DFT results

compound	symmetry	method	remark	result
BeCN2	Cm	r²SCAN and r²SCAN+rVV10	signs depend on the cell's orientation	ions' part of the Pockels coefficient (r42) -2.09 pm/V; ions' part of the Pockels coefficient (r23) -1.60 pm/V; ions' part of the Pockels coefficient (r33) 1.27 pm/V; ions' part of the Pockels coefficient (r11) -0.97 pm/V; ions' part of the Pockels coefficient (r62) 0.65 pm/V; ions' part of the Pockels coefficient (r21) 0.23 pm/V
Nb2RuPdSn2	I-42d	r²SCAN	signs depend on the cell's orientation	ions' part of the Pockels coefficient (r63) 1.06 pm/V; ions' part of the Pockels coefficient (r41) 0.87 pm/V
Sn3GeO5	P2_1	r²SCAN	signs depend on the cell's orientation	ions' part of the Pockels coefficient (r63) 5.38 pm/V; ions' part of the Pockels coefficient (r61) 4.54 pm/V; ions' part of the Pockels coefficient (r41) 1.78 pm/V; ions' part of the Pockels coefficient (r43) 0.92 pm/V; ions' part of the Pockels coefficient (r22) 0.79 pm/V; ions' part of the Pockels coefficient (r52) -0.52 pm/V
MgTe	F-43m	r²SCAN and r²SCAN+rVV10	signs depend on the cell's orientation	ions' part of the Pockels coefficient (r41) 0.39 pm/V
Al2Se2S	Imm2	r²SCAN and r²SCAN+rVV10	signs depend on the cell's orientation	ions' part of the Pockels coefficient (r51) 1.00 pm/V; ions' part of the Pockels coefficient (r23) 0.01 pm/V; ions' part of the Pockels coefficient (r42) 0.10 pm/V; ions' part of the Pockels coefficient (r13) -0.19 pm/V; ions' part of the Pockels coefficient (r33) -0.21 pm/V
BaSrCu2S2F2	P4mm	r²SCAN	signs depend on the cell's orientation	ions' part of the Pockels coefficient (r13) 1.02 pm/V; ions' part of the Pockels coefficient (r33) -1.39 pm/V; ions' part of the Pockels coefficient (r51) -0.29 pm/V
Cu2MgSiS4	I-42m	r²SCAN	signs depend on the cell's orientation	ions' part of the Pockels coefficient (r41) 0.59 pm/V; ions' part of the Pockels coefficient (r63) 0.07 pm/V
Nd(HCO2)3	R3m	r²SCAN	signs depend on the cell's orientation	ions' part of the Pockels coefficient (r22) -1.55 pm/V; ions' part of the Pockels coefficient (r51) -1.82 pm/V; ions' part of the Pockels coefficient (r33) 0.80 pm/V; ions' part of the Pockels coefficient (r13) -0.75 pm/V
Li2ZnSiO4	Pmn21	r²SCAN	signs depend on the cell's orientation	ions' part of the Pockels coefficient (r33) -0.96 pm/V; ions' part of the Pockels coefficient (r23) 0.67 pm/V; ions' part of the Pockels coefficient (r13) 0.67 pm/V; ions' part of the Pockels coefficient (r42) 0.37 pm/V; ions' part of the Pockels coefficient (r51) 0.29 pm/V
KBrO3	R3m	r²SCAN	signs depend on the cell's orientation	ions' part of the Pockels coefficient (r33) -1.94 pm/V; ions' part of the Pockels coefficient (r51) -0.85 pm/V; ions' part of the Pockels coefficient (r13) -0.65 pm/V; ions' part of the Pockels coefficient (r22) 0.10 pm/V